DFT results

- trigonal ordered MoS0.5Se1.5 [P3m1]: optB88-vdW volume of the conventional unit cell (6 atoms) 122.1 Å³
- tetragonal intermetallic HfPtMn [I4mm]: HISS volume of the conventional unit cell (6 atoms) 105.4 Å³
- trigonal HgCd2S2Te [P3m1]: Stillinger-Weber (force field) volume of the conventional unit cell (12 atoms) 330.6 Å³
- rhombohedral KAuC2N2 [R-3]: r²SCAN volume of the conventional unit cell (hexagonal axes, Z = 9) 1199 Å³